Simulation summary

r2SCAN+rVV10 run on K3Np2ZrS6 [C2/m, monoclinic] finished: enthalpy of formation = -1.9 eV atom⁻¹